Computed values

MgRh4Si6 (I-42m, No. 121); r²SCAN; unit-cell volume: 344.1 Å³; number of atoms in the cell: 22; volume per atom: 15.64 Å³
InAl2Ga2Sb5 (Cc, No. 9); HSE; unit-cell volume (40 atoms): 1208 Å³
RbSn3 (P6_3/mmc, No. 194); PET-MAD-S 1.6 (machine-learned potential); unit-cell volume: 296.8 Å³; number of formula units Z: 2; volume per atom: 37.10 Å³
AgBeAlTe3 (P21); r2SCAN+rVV10; unit-cell volume: 329.4 Å³; number of atoms in the cell: 12
NaI·H2O (Pmma, No. 51); r2SCAN+rVV10; unit-cell volume: 183.1 Å³; number of atoms in the cell: 10
Y3Al (Pm-3m, No. 221); PET-OMAD-S (machine-learned potential); unit-cell volume (4 atoms): 104.7 Å³
Pb2ZrSnO6 (I4mm, No. 107); LDA; unit-cell volume (Z = 2): 273.3 Å³
SrPtSO6 (P312, No. 149); BEEF-vdW; unit-cell volume: 116.2 Å³; number of atoms in the cell: 9
Ca3EuSn8 (P-3m1, No. 164); PET-OMat-S (machine-learned potential); unit-cell volume (12 atoms): 369.1 Å³
Al3InN4 (Pm-3m, No. 221); GGA-PBEsol; unit-cell volume: 76.89 Å³; number of formula units Z: 1; volume per atom: 9.611 Å³
Ga5AsSb4 (Imm2, No. 44); MACE-MPA-0 (machine-learned potential); unit-cell volume: 571.3 Å³; number of formula units Z: 2
Ga3Al3As2Sb4 (Cm, No. 8); PET-OMAD-S (machine-learned potential); unit-cell volume: 642.9 Å³; number of atoms in the cell: 24
wurtzite InN (P63mc); r²SCAN; unit-cell volume: 62.58 Å³; number of atoms in the cell: 4
Ni (Fm-3m); GGA-PBEsol; unit-cell volume: 41.51 Å³; number of atoms in the cell: 4
AgI (Fm-3m); PBE+D3; unit-cell volume (8 atoms): 226.9 Å³
CrFe4Pt (F-43m, No. 216); mBEEF; unit-cell volume: 312.1 Å³; number of formula units Z: 4
hannebachite (Ca2(SO3)2·H2O); r²SCAN; unit-cell volume: 675.5 Å³; number of atoms in the cell: 52
inverse perovskite Sr3NSb; PET-MAD-S 1.6 (machine-learned potential); unit-cell volume (5 atoms): 138.8 Å³; volume per atom: 27.76 Å³
MgC2 (magnesium acetylide) (C2/m, No. 12); PET-OMAD-S (machine-learned potential); unit-cell volume: 142.6 Å³; number of formula units Z: 4
Pb2Cd3S4Se (Imm2, No. 44); GGA-PBE; unit-cell volume: 618.4 Å³; number of atoms in the cell: 20
SrCu4As2 (R-3m); GGA-PBEsol; unit-cell volume (hexagonal axes): 347.3 Å³; number of atoms in the cell: 21
Mn4AlSnGe (P4/nmm, No. 129); r²SCAN; unit-cell volume (14 atoms): 219.7 Å³; volume per atom: 15.69 Å³
Ti3GaC (Pm-3m, No. 221); r²SCAN; unit-cell volume (5 atoms): 71.25 Å³
CsBaNbSe4 (P2_1/m, No. 11); r2SCAN+rVV10; unit-cell volume (Z = 2): 487.8 Å³
V5W2 (R-3m); HSE; unit-cell volume (hexagonal axes): 290.3 Å³; number of atoms in the cell: 21
ZrTiN2 (P-6m2); r²SCAN; unit-cell volume (4 atoms): 43.27 Å³
In (indium) (Pm-3m, No. 221); r²SCAN; unit-cell volume: 28.14 Å³; number of atoms in the cell: 1
WTe7S16 (R-3m, No. 166); HSE06+D3; unit-cell volume (hexagonal axes, Z = 3): 1652 Å³
Cs2MgU3O12 (R-3m, No. 166); r²SCAN; unit-cell volume (hexagonal axes): 974.2 Å³; number of atoms in the cell: 54
Pt2Cu (I4/mmm, No. 139); PET-OMat-S (machine-learned potential); unit-cell volume (6 atoms): 86.35 Å³; volume per atom: 14.39 Å³
W2SiGe3 (Amm2, No. 38); PET-MAD-S 1.6 (machine-learned potential); unit-cell volume: 175.1 Å³; number of formula units Z: 2; volume per atom: 14.59 Å³
chalcopyrite silver aluminum sulfide; vdW-DF2; unit-cell volume: 370.6 Å³; number of formula units Z: 4